Computed values

| Formula | Space group | Functional | Result |
|---|---|---|---|
| Li5PO | No. 123 | MS2 | cell volume (Z = 1) 77.66 Å³; volume per atom 11.09 Å³ |
| GaBPSb | No. 156 | rSCAN | conventional cell volume 77.10 Å³; number of formula units Z 1 |
| VGeSi | No. 22 | PET-OMat-S (machine-learned potential) | unit cell volume (24 atoms) 331.4 Å³ |
| Ti2Ta3W | No. 2 | r²SCAN | unit cell volume (12 atoms) 207.6 Å³ |
| lead zirconate titanate 50/50 | No. 99 | MACE-MPA-0+D3(BJ) (machine-learned potential) | cell volume V 139.8 Å³; number of atoms in the cell 10 |
| TiNb3S6 | No. 36 | GGA-PBEsol | unit cell volume 697.2 Å³; number of atoms in the cell 40 |
| In2STe2 | No. 166 | rev-vdW-DF2 | volume of the conventional unit cell (hexagonal axes) 422.2 Å³; number of atoms in the cell 15 |
| Zn2TiTe4 | No. 121 | GGA-PBEsol | unit cell volume 420.2 Å³; number of atoms in the cell 14 |
| PbZnSSe | R3m | PET-MAD-S 1.6 (machine-learned potential) | unit cell volume (hexagonal axes, 12 atoms) 339.6 Å³ |
| AgCuBeSiTe4 | No. 82 | HSE06+D3 | unit-cell volume (Z = 2) 403.2 Å³; volume per atom 25.20 Å³ |
| D019 Ti3In | - | GGA-PBEsol | unit cell volume (Z = 2) 139.1 Å³; volume per atom 17.39 Å³ |
| ordered TiSi0.5Ge0.5 | No. 187 | GGA-PBEsol | cell volume 67.67 Å³; number of atoms in the cell 4; volume per atom 16.92 Å³ |
| PbCu2SiTe4 | No. 121 | r²SCAN | conventional cell volume (Z = 2) 480.6 Å³ |
| BaZrS3 | Pm-3m | GGA-PBEsol | volume of the unit cell 123.3 Å³; number of formula units Z 1 |
| KZn2BO3Cl2 | No. 155 | MS-B86bl | unit cell volume (hexagonal axes) 599.1 Å³; number of atoms in the cell 27 |
| Cu2SbTe | No. 38 | HSE | unit cell volume 173.6 Å³; number of formula units Z 2 |
| U2AsN2 | No. 164 | GGA-PBEsol | unit-cell volume 82.04 Å³; number of atoms in the cell 5; volume per atom 16.41 Å³ |
| ordered Mg0.4Zn0.6S | No. 139 | r²SCAN | volume of the conventional unit cell 335.7 Å³; number of atoms in the cell 20 |
| Rh2Ag2Cu10TaAl | Fmm2 | GGA-PBEsol | volume of the conventional unit cell 832.2 Å³; number of formula units Z 4 |
| NaGeI3 | Pm-3m | r²SCAN | unit cell volume (5 atoms) 199.3 Å³; volume per atom 39.87 Å³ |
| dirubidium chromium tetrachloride | No. 14 | r2SCAN+rVV10 | cell volume V (Z = 2) 415.0 Å³ |
| PdC | Fm-3m | GGA-PBE | volume of the conventional unit cell (8 atoms) 86.98 Å³ |
| LaZn3Ga | No. 107 | GGA-PBEsol | volume of the conventional unit cell (Z = 2) 188.6 Å³; volume per atom 18.86 Å³ |
| Sr2PI | R-3m | PET-OMAD-S (machine-learned potential) | cell volume V (hexagonal axes, 12 atoms) 399.3 Å³; volume per atom 33.27 Å³ |